Calculated properties

With r2SCAN with HSE06 band edges, we obtain for Li on the Rb site in orthorhombic RbLiHfS3 (space group Cmcm) (in the growth that favours it most) a formation energy E_f of the defect with charge +2 for a Fermi level at the top of the valence band of 0.78 eV, a formation energy E_f of the defect with charge +1 for a Fermi level at the top of the valence band of 0.55 eV and a formation energy E_f of the defect with charge 0 for a Fermi level at the top of the valence band of 0.75 eV.